Calculated properties

1. GdTb(PO4)2 (space group I-4m2): DFT (r2SCAN) separation between the lowest conduction band and the next one of the same spin 0.00 eV, energy separation to the opposite-spin conduction band minimum 1.30 eV, effective mass of a hole (m*h) 3.3 mₑ, hole DOS effective mass 4.2 mₑ, effective density of states at the valence band edge at 300 K 2.2e+20 per cm³, energy offset ΔE to the next same-spin valence band 0.00 eV